Calculated properties

SiGeO$_4$ (P1, #1) by SevenNet-l3i5+D3(BJ) (machine-learned potential) -> unit cell volume 186.3 Å³, number of formula units Z 2
WHf$_4$CN$_4$ (I4mm, #107) by DFT-r2SCAN -> unit cell volume (20 atoms) 228.3 Å³
NiIrSr (Imma, #74) by DFT-r2SCAN -> unit cell volume (12 atoms) 213.7 Å³
LiTlPdF6 (R-3, No. 148) by DFT-r2SCAN -> unit cell volume (hexagonal axes, Z = 6) 756.0 Å³
Ag (Fm-3m) by SCC-DFTB (tight binding) -> unit cell volume 77.04 Å³, number of atoms in the cell 4, volume per atom 19.26 Å³
Pb$_8$AuLiRh$_2$ (P422, #89) by DFT-PBEsol -> unit cell volume (12 atoms) 272.3 Å³, volume per atom 22.69 Å³
BaZrAs$_2$O$_8$ (C2/m, #12) by r2SCAN+rVV10 -> unit cell volume 374.6 Å³, number of atoms in the cell 24
CdY$_5$ (P4/mmm, #123) by DFT-r2SCAN -> unit cell volume 186.4 Å³, number of formula units Z 1
SnMgGe$_2$O$_4$ (I4mm, #107) by DFT (LDA) -> unit cell volume 233.5 Å³, number of atoms in the cell 16
In$_3$Ni$_4$Mg$_2$ (R$\bar{3}$m, #166) by DFT-r2SCAN -> unit cell volume (hexagonal axes) 427.4 Å³, number of atoms in the cell 27
NiSiP$_2$ (P$\bar{4}$m2, #115) by MACE-MPA-0 (machine-learned potential) -> unit cell volume (4 atoms) 67.43 Å³, volume per atom 16.86 Å³
NbThN$_3$ (Pnma, #62) by DFT-PBE -> unit cell volume 264.8 Å³, number of formula units Z 4
Ga$_2$InCuLa (Imm2, #44) by PET-OMat-S (machine-learned potential) -> unit cell volume 210.7 Å³, number of atoms in the cell 10
Cu$_4$Cs$_5$O$_9$ (Immm, #71) by DFT-r2SCAN -> unit cell volume 817.2 Å³, number of formula units Z 2, volume per atom 22.70 Å³
SnCdRbCs (P2$_1$/m, #11) by DFT-r2SCAN -> unit cell volume 354.5 Å³, number of formula units Z 2, volume per atom 44.31 Å³
LiNbO3-type lithium tantalate by DFT-PBEsol -> unit cell volume (hexagonal axes, Z = 6) 315.8 Å³